DFT results

r2SCAN+D3(BJ) gives PtS2 (No. 166) a cell volume (hexagonal axes) of 344.0 Å³ and a number of atoms in the cell of 18.

PBE gives Zr3Ge2 (No. 127) a cell volume of 195.8 Å³ and a number of atoms in the cell of 10.

r2SCANh predicts that chalcopyrite CuBSe2 has a cell volume (16 atoms) of 269.6 Å³.

PBEsol predicts that AlIn2P3 (No. 156) has a cell volume (Z = 1) of 141.9 Å³.

PBE predicts that Zr6SiSb2 (No. 189) has a cell volume of 196.1 Å³, a number of atoms in the cell of 9 and a volume per atom of 21.79 Å³.

r²SCAN gives Zr3PbRb2O8 (No. 160) a cell volume (hexagonal axes, Z = 3) of 749.7 Å³ and a volume per atom of 17.85 Å³.

r²SCAN gives CaBa3Te4 (No. 65) a cell volume of 658.7 Å³ and a number of formula units Z of 2.

r2SCAN-L gives Cd2MgBeTe4 (No. 111) a cell volume (8 atoms) of 250.3 Å³ and a volume per atom of 31.28 Å³.

r²SCAN predicts that Nb2Cr2C3 (C2/m) has a cell volume (14 atoms) of 155.7 Å³.

PBEsol predicts that GeZn2O3 (No. 8) has a cell volume (24 atoms) of 299.2 Å³ and a volume per atom of 12.46 Å³.

r2SCAN+rVV10 predicts that AgTeSe (No. 160) has a cell volume (hexagonal axes) of 245.7 Å³, a number of formula units Z of 3 and a volume per atom of 27.30 Å³.

PET-OMat-S (machine-learned potential) predicts that Ni4Pt4CoFe3 (No. 25) has a cell volume of 154.0 Å³ and a number of atoms in the cell of 12.

PBEsol gives Zn6CdO7 (No. 160) a cell volume (hexagonal axes) of 517.7 Å³ and a number of formula units Z of 3.

r²SCAN predicts that W3MoAl2C2 (P3m1) has a cell volume of 105.4 Å³ and a number of atoms in the cell of 8.

LC-ωPBE gives Be4Li2NaKP4 (No. 12) a cell volume of 385.9 Å³, a number of atoms in the cell of 24 and a volume per atom of 16.08 Å³.

PBEsol gives Mg3CdF8 (Cmmm) a cell volume (24 atoms) of 288.7 Å³.